Simulation summary

crystal	space group	case	functional	result
monoclinic Sr2Pt2GaSn3	Cm, no. 8	-	DFT (r2SCAN)	E above hull 28 meV atom⁻¹; E_coh 4.24 eV atom⁻¹; DOS at the Fermi level 0.36 per eV per atom; unrenormalized Sommerfeld coefficient γ_0 6.72 mJ/(mol K²); ρ_calc 8.47 g/cc; heat of formation with spin-orbit effects included -0.776 eV atom⁻¹
hexagonal Mo2Co3Ir3	P-6m2, no. 187	-	DFT (r2SCAN)	E above hull 73 meV atom⁻¹; E_coh 6.00 eV atom⁻¹; DOS at the Fermi level 0.44 per eV per atom; unrenormalized Sommerfeld coefficient γ_0 8.24 mJ/(mol K²); ρ_calc 14.8 g/cc; heat of formation with spin-orbit effects included -0.150 eV atom⁻¹
monoclinic Y2HfS5	C2/m, no. 12	-	r²SCAN, harmonic, at constant volume	r2SCAN harmonic phonon heat capacity at 298 K 182.4 J/(mol K)
CaCu4ZnGa2	R-3m	-	DFT (r2SCAN)	E above hull 112 meV atom⁻¹; E_coh 3.25 eV atom⁻¹; DOS at the Fermi level 0.35 per eV per atom; unrenormalized Sommerfeld coefficient γ_0 6.64 mJ/(mol K²); ρ_calc 6.58 g/cc
orthorhombic Ba8InGa2	Imm2, no. 44	-	DFT (r2SCAN)	E above hull 11 meV atom⁻¹; E_coh 2.51 eV atom⁻¹; DOS at the Fermi level 0.64 per eV per atom; unrenormalized Sommerfeld coefficient γ_0 16.5 mJ/(mol K²); ρ_calc 4.60 g/cc
tetragonal La2PdPt4Ge3	P-4m2, no. 115	-	DFT (r2SCAN)	E above hull 53 meV atom⁻¹; E_coh 5.59 eV atom⁻¹; DOS at the Fermi level 0.57 per eV per atom; unrenormalized Sommerfeld coefficient γ_0 13.4 mJ/(mol K²); ρ_calc 11.72 g/cc; heat of formation with spin-orbit effects included -0.933 eV atom⁻¹
Co2RhPt	P4/mmm	-	DFT (r2SCAN)	E above hull 20 meV atom⁻¹; E_coh 5.22 eV atom⁻¹; DOS at the Fermi level 0.75 per eV per atom; unrenormalized Sommerfeld coefficient γ_0 7.04 mJ/(mol K²); ρ_calc 13.23 g/cc; heat of formation with spin-orbit effects included -0.067 eV atom⁻¹
tetragonal YHf2Co3	P4/mmm, no. 123	-	DFT (r2SCAN)	E above hull 0.0 meV atom⁻¹; E_coh 5.49 eV atom⁻¹; DOS at the Fermi level 0.32 per eV per atom; unrenormalized Sommerfeld coefficient γ_0 4.56 mJ/(mol K²); ρ_calc 10.18 g/cc; heat of formation with spin-orbit effects included -0.324 eV atom⁻¹
cubic LaAgZnAl	F-43m, no. 216	-	DFT (r2SCAN)	E above hull 124 meV atom⁻¹; E_coh 3.27 eV atom⁻¹; DOS at the Fermi level 0.35 per eV per atom; unrenormalized Sommerfeld coefficient γ_0 3.32 mJ/(mol K²); ρ_calc 6.64 g/cc
orthorhombic Nb7B4C4	Immm, no. 71	-	r²SCAN, harmonic, at constant volume	r2SCAN harmonic phonon heat capacity at 298 K 266 J/(mol K)
orthorhombic HfRuIrZn	Pmmm, no. 47	-	DFT (r2SCAN)	E above hull 47 meV atom⁻¹; E_coh 5.91 eV atom⁻¹; DOS at the Fermi level 0.56 per eV per atom; unrenormalized Sommerfeld coefficient γ_0 5.24 mJ/(mol K²); ρ_calc 14.7 g/cc; heat of formation with spin-orbit effects included -0.597 eV atom⁻¹
L12 VPd3	-	(001)-plane biaxial strain: +1%	PBEsol+DMFT	Sommerfeld coefficient γ 73.40 mJ/(mol K²)
orthorhombic Sc2PtGa3	Pmm2, no. 25	-	DFT (r2SCAN)	E above hull 81 meV atom⁻¹; E_coh 4.57 eV atom⁻¹; DOS at the Fermi level 0.48 per eV per atom; unrenormalized Sommerfeld coefficient γ_0 6.72 mJ/(mol K²); ρ_calc 7.76 g/cc; heat of formation with spin-orbit effects included -0.853 eV atom⁻¹
Sc3Pd4Sn4	Immm	-	DFT (r2SCAN)	E above hull 87 meV atom⁻¹; E_coh 4.50 eV atom⁻¹; DOS at the Fermi level 0.66 per eV per atom; unrenormalized Sommerfeld coefficient γ_0 17.2 mJ/(mol K²); ρ_calc 7.77 g/cc; heat of formation with spin-orbit effects included -0.722 eV atom⁻¹
K2NaCuF6	Fm-3m	-	DFT (r2SCAN)	vibrational contribution to the entropy at 50 K 28 J/(mol K); vibrational contribution to the entropy at 100 K 91 J/(mol K); vibrational contribution to the entropy at 200 K 202 J/(mol K); vibrational contribution to the entropy at 298 K 284 J/(mol K); vibrational contribution to the entropy at 600 K 446 J/(mol K); vibrational contribution to the entropy at 1000 K 571 J/(mol K)
rhombohedral BiNbSe2	R-3m, no. 166	-	DFT (r2SCAN)	E above hull 123 meV atom⁻¹; E_coh 4.07 eV atom⁻¹; DOS at the Fermi level 0.54 per eV per atom; unrenormalized Sommerfeld coefficient γ_0 5.12 mJ/(mol K²); ρ_calc 7.75 g/cc; heat of formation with spin-orbit effects included -0.637 eV atom⁻¹